Simulation summary

With DFT-HSE06, we obtain for tetragonal LaCuOSe (lanthanum copper oxyselenide) (P4/nmm, #129) a cell volume V (Z = 2) of 145.8 Å³. With DFT-r2SCAN, we obtain for hexagonal NaReN2 (P6_3/mmc, #194) a volume of the conventional unit cell (Z = 2) of 83.44 Å³. Calculations on SnAl (P63/mmc) with DFT-PBEsol yield a volume of the unit cell (Z = 2) of 113.0 Å³. With r²SCAN+U, we obtain for dolomite calcium magnesium dicarbonate (R-3, #148) a unit cell volume (hexagonal axes, Z = 3) of 319.5 Å³. With DFT-PBEsol, we obtain for cubic Ta3Cu (Pm-3m, #221) a cell volume V of 65.15 Å³ and a number of formula units Z of 1. Calculations on V5WC3 (P3m1) with rMS-RPBEl yield a conventional cell volume (Z = 1) of 100.2 Å³. Calculations on tetragonal RuNi4Ga5 (P4/mmm, #123) with DFT-PBEsol yield a unit cell volume of 122.0 Å³ and a number of formula units Z of 1. Calculations on rhombohedral Cs4MgP2 (R-3m, #166) with PET-OMAD-S+D3(BJ) (machine-learned potential) yield a unit cell volume (hexagonal axes, Z = 3) of 861.8 Å³. Calculations on orthorhombic YMo2N5 (Pnc2, #30) with DFT-r2SCAN yield a volume of the conventional unit cell (16 atoms) of 257.8 Å³. Calculations on hexagonal SrBe2 (P6/mmm, #191) with DFT-PBE yield a unit cell volume of 63.18 Å³ and a number of formula units Z of 1. With r²SCAN+rVV10, we obtain for Sr6N2Te3 (R-3c) a volume of the conventional unit cell (hexagonal axes) of 1914 Å³, a number of formula units Z of 6 and a volume per atom of 29.00 Å³. With DFT-PBE, we obtain for trigonal TaMo7N8 (P3m1, #156) a unit-cell volume of 163.7 Å³, a number of formula units Z of 1 and a volume per atom of 10.23 Å³.